compound	symmetry	theory	result
tetragonal Ba$_2$MgS$_2$I$_2$	I4/mmm	Hartree-Fock	cell volume (14 atoms) 501.8 Å³; volume per atom 35.84 Å³
tetragonal Nb$_4$Ge$_4$BiSb$_3$	I4mm	r2SCAN	unit cell volume (Z = 2) 466.0 Å³
orthorhombic SrPtGa$_2$	Cmcm	r2SCAN	conventional cell volume 349.4 Å³; number of atoms in the cell 16
Al4Se3S3	Cm	r²SCAN+D3(BJ)	cell volume V 423.0 Å³; number of atoms in the cell 20
In8MoSSe6	P3m1	r²SCAN+rVV10	volume of the unit cell 447.1 Å³; number of formula units Z 1; volume per atom 27.94 Å³
orthorhombic CsNa$_2$F$_3$	Immm	r²SCAN+SOC	unit cell volume 207.3 Å³; number of atoms in the cell 12
orthorhombic Ta$_5$Ga$_2$Sn	Fmmm	r2SCAN	volume of the conventional unit cell 1110 Å³; number of formula units Z 8
trigonal K$_3$HCl$_2$	P$\bar{3}$m1	PET-OMat-S (machine-learned potential)	unit cell volume 178.2 Å³; number of formula units Z 1
monoclinic Tl$_2$Cr$_2$SnSe$_6$	C2/m	r²SCAN+rVV10	unit-cell volume (22 atoms) 565.6 Å³
orthorhombic CoFe$_3$N$_4$	Amm2	r2SCAN	volume of the unit cell 149.2 Å³; number of formula units Z 2
tetragonal Ca$_4$Bi$_2$O	I4/mmm	r²SCAN+rVV10	conventional cell volume (14 atoms) 365.3 Å³
BeAg2SnTe4	Ama2	MACE-MPA-0 (machine-learned potential)	unit cell volume 1001 Å³; number of atoms in the cell 32